Computed values

formula	symmetry	method	result
Fe2 O8 P2 Ra1	No. 2	DFT-HSE06	calculated electronic band gap 3.3 eV
C1 Fe2 In1 Mn1	No. 12	DFT-r2SCAN	Vzz(In) -4.45 ×10²¹ V/m²; asymmetry parameter η of the In EFG tensor 0.43; modulus of the indium nuclear quadrupole coupling e²Qq/h 83.0 MHz; In NQR frequency ν_NQR (highest line) 13.6 MHz; Vzz(C) 0.21 ×10²¹ V/m²; asymmetry parameter η of the C EFG tensor 0.44